compound & symmetry & theory & remark & ratio of bulk modulus to shear modulus & longitudinal sound velocity v_L [km s⁻¹] & transverse acoustic velocity [km s⁻¹] & Debye-averaged speed of sound [km s⁻¹] & Debye temperature θ_D [K] & κ_L,min [W m-1 K-1] \\
\hline
Y6CAs2 & P21/c, #14 & r2SCAN meta-GGA & metallic, and in good metals electrons carry most of the heat & 1.58 & 4.80 & 2.81 & 3.12 & 318 & 0.68 \\
ZnNiTe & R3m, #160 & r2SCAN+rVV10 & metallic, and in good metals electrons carry most of the heat & 2.26 & 3.21 & 1.69 & 1.89 & 210 & 0.51 \\
NaInGe2O6 & C2/c, #15 & r2SCAN meta-GGA & - & 2.00 & 5.34 & 2.93 & 3.26 & 418 & 1.2 \\
Co3InSn2 & P6/mmm, #191 & r2SCAN meta-GGA & metallic, and in good metals electrons carry most of the heat & 1.67 & 4.81 & 2.77 & 3.08 & 356 & 0.87 \\
MgIrZnSi & P63mc & r2SCAN meta-GGA & metallic, and in good metals electrons carry most of the heat & 1.80 & 5.41 & 3.06 & 3.40 & 407 & 1.0 \\
Ca5Pd2Ge & I4/mcm, #140 & r2SCAN meta-GGA & metallic, and in good metals electrons carry most of the heat & 2.08 & 4.23 & 2.29 & 2.55 & 255 & 0.55 \\
CrRh4AuGa2 & P4/mmm, #123 & r2SCAN meta-GGA & metallic, and in good metals electrons carry most of the heat & 2.70 & 5.12 & 2.55 & 2.86 & 352 & 0.97 \\
Ba2H3Br & P-3m1 & r2SCAN meta-GGA & - & 1.75 & 3.51 & 2.00 & 2.22 & 237 & 0.54 \\